DFT results

When Ba6SnGeO2 (space group Fm-3m, no. 225) is calculated with CAM-B3LYP, the unit cell volume is 1306 Å³ and the number of formula units Z is 4. We ran r²SCAN+rVV10 on Be4AlC2N (space group P3m1) and found that its unit cell volume is 61.44 Å³, its number of atoms in the cell is 8 and its volume per atom is 7.680 Å³. When Al6P3As2Sb (space group P3m1, no. 156) is calculated with GFN1-xTB (tight binding), the cell volume V (Z = 1) is 264.4 Å³. We ran DFT (PBE) on BaIr2As2 (space group I4/mmm, no. 139) and found that its cell volume (10 atoms) is 218.0 Å³. We ran SevenNet-l3i5 (machine-learned potential) on MgZnHg2S4 (space group Cm, no. 8) and found that its cell volume V is 387.9 Å³, its number of formula units Z is 2 and its volume per atom is 24.24 Å³. We ran DFT (PBEsol) on MgZnS2 (space group Pmc21, no. 26) and found that its cell volume is 167.0 Å³, its number of formula units Z is 2 and its volume per atom is 20.87 Å³. We ran DFT (PBEsol) on SrZrO3 (strontium zirconium trioxide) (space group Imma, no. 74) and found that its volume of the unit cell is 275.1 Å³, its number of atoms in the cell is 20 and its volume per atom is 13.75 Å³. When SrAuIn2Ge (space group I4mm) is calculated with MS-B86bl, the cell volume (Z = 2) is 248.1 Å³. We ran SevenNet-0 (machine-learned potential) on Ba3ZrTi2O9 (space group Pmm2) and found that its conventional cell volume (15 atoms) is 213.3 Å³. We ran rVV10 on ThSe2Cl2 (space group C2/m, no. 12) and found that its unit cell volume (Z = 4) is 592.2 Å³ and its volume per atom is 29.61 Å³. We ran TPSS on fcc iridium (space group Fm-3m, no. 225) and found that its conventional cell volume (4 atoms) is 57.31 Å³. When Cu6RhO8 (space group P-1) is calculated with r2SCAN meta-GGA, the conventional cell volume is 159.0 Å³ and the number of atoms in the cell is 15.